{"compound": "Ni5AlSi", "space_group": "P4/mmm", "method": "r2SCAN meta-GGA", "ε1 at 633 nm": -12, "imaginary part of the dielectric function at 633 nm": 21}
{"compound": "Ti(0001)–YF3(010) interface", "method": "r2SCAN+rVV10 with HSE06 band edges", "Ec − EF at the interface [eV]": 3.05}
{"compound": "As4IKO6", "space_group": "P6/mmm, no. 191", "system": "T = 300 K", "method": "r2SCAN+rVV10", "median mean free path of heat carriers [nm]": 5.5, "median heat-carrier speed [km/s]": 3.0, "median lifetime of heat-carrying phonons [ps]": 2.1}
{"compound": "Cl2HK3O6PtS2", "space_group": "Cmc21, no. 36", "method": "r2SCAN shifted to the HSE06 gap", "E_onset (direct absorption, α = 1/μm) [eV]": 4.77, "calculated absorption onset relative to the band gap [eV]": 0.18, "E_onset (direct absorption, α = 10/μm) [eV]": 4.87, "direct optical absorption coefficient α at λ = 589 nm [per μm]": 0.00, "ideal solar cell efficiency for a 0.5 μm thick absorber with direct absorption only [%]": 0.0}
{"compound": "kesterite-type Cu2S4SnZn", "system": "uniaxial strain ε = -2.4% along [110]", "method": "GGA-PBEsol", "remark": "doubtful: the gap is so narrow that the bands may be crossed or inverted", "calculated min. direct gap [eV]": 0.143}
{"compound": "Li4S8SbSc3", "space_group": "R-3m, no. 166", "method": "r2SCAN shifted to the HSE06 gap", "calculated absorption onset relative to the band gap [eV]": 0.98, "E_onset (direct absorption, α = 10/μm) [eV]": 2.89, "direct optical absorption coefficient α at λ = 589 nm [per μm]": 0.00, "ideal solar cell efficiency for a 0.5 μm thick absorber with direct absorption only [%]": 6.3}
{"compound": "CuIrNi2", "space_group": "Pmm2, no. 25", "method": "r2SCAN meta-GGA", "magnetic polarization J [T]": 0.36, "spin polarisation at the Fermi level [%]": -39}
{"compound": "O13P2W3", "space_group": "P21/m, no. 11", "method": "r2SCAN+U", "formation enthalpy [eV per atom]": -2.30}